Calculated properties

## HfMoFeCo3Al2 (space group Pmm2)
DFT-PBEsol results
volume of the unit cell (8 atoms): 102.2 Å³
volume per atom: 12.77 Å³

## C7H14N2O4 (space group P-1)
r²SCAN+rVV10 results
volume of the unit cell (Z = 2): 445.5 Å³